Calculated properties

compound, symmetry, case, method, result
B2Ir5MgZr2, P4/mbm, -, r2SCAN meta-GGA, quadrupole coupling size (Zr) 9.07 MHz; highest NQR line (Zr) 2.65 MHz; field gradient's asymmetry (B) 0.82; highest NQR line (B) 0.163 MHz
ordered inverse spinel zinc orthostannate, P4122, "N incorporated on the O sublattice (N_O), 8d site (0.26, 0.48, 0.99), growth conditions most favorable to the defect", r2SCAN with HSE06 band edges, formation energy with Fermi level at valence band top (charge +1) 2.13 eV; formation energy with Fermi level at valence band top (charge 0) 2.80 eV; formation energy with Fermi level at valence band top (charge -1) 4.78 eV